Simulation summary

TaWCo3 (Cc) by GAM (remark: doubtful: it includes the strain energy of another functional's geometry) => formation energy 0.2 eV/atom
CsC2AsH6Se2 (C2/c, #15) by r2SCAN => formation energy -0.3 eV/atom
Cs2Ba2Te3 (I4/mmm, #139) by r2SCAN => formation energy -1.5 eV/atom
LaAu4Zn2Al (R-3m, #166) by r2SCAN => formation energy -0.5 eV/atom
TaMoMn3Si (P63mc, #186) by r2SCAN => formation energy -0.3 eV/atom
C15H10Cl4N2O5 (P-1, #2) by r2SCAN+rVV10 => formation energy -0.4 eV/atom
ScSiS3 (R-3) by r2SCAN+D3(BJ) => formation energy -1.5 eV/atom
Dy3CrO6 (R-3, #148) by r2SCAN+U => formation energy -3.6 eV/atom